Task: estimate the DFT-r2SCAN result for ordered ZrFeCoGa$_{0.5}$Al$_{0.5}$ [No. 115].
Answer: first-neighbor distance r(Co–Al) 2.63 Å, first-neighbor distance r(Zr–Co) 2.63 Å, first-neighbor distance r(Zr–Fe) 2.64 Å and first-neighbor distance r(Fe–Ga) 2.66 Å

Task: estimate the r2SCAN+U result for Co$_2$P$_3$O$_{10}$ [No. 2].
Answer: first-neighbor distance r(P–O) 1.48 Å and first-neighbor distance r(Co–O) 1.83 Å

Q: What does r2SCAN+rVV10 give for La2MgBi4 [P-4m2]?
A: The first-neighbor distance r(Mg–Bi) is 2.92 Å, the nearest-neighbour Bi–Bi distance is 3.17 Å and the first-neighbor distance r(La–Bi) is 3.36 Å.

Q: What does DFT-r2SCAN give for V4AuAl3 [Immm]?
A: The nearest-neighbour V–V distance is 2.53 Å, the first-neighbor distance r(V–Al) is 2.59 Å and the first-neighbor distance r(Au–Al) is 2.68 Å.

Task: estimate the DFT-r2SCAN result for Y$_4$CSe$_2$S [No. 10].
Answer: first-neighbor distance r(Y–C) 2.52 Å, first-neighbor distance r(Y–S) 2.73 Å and first-neighbor distance r(Y–Se) 2.84 Å